{"compound": "Li2FeSiO4", "space_group": "I212121", "system": "bands: r2scan", "method": "constrained RPA (on r2SCAN's bands without spin)", "partially screened Coulomb interaction U of the frontier d bands (cRPA) [eV]": 5.7, "on-site exchange interaction J of the frontier d bands in the constrained random-phase approximation [eV]": 0.52, "U/W for the frontier d manifold in the constrained random-phase approximation": 2.80, "ratio of the intersite electron-transfer energy cost to the hopping-induced orbital broadening": 17.08}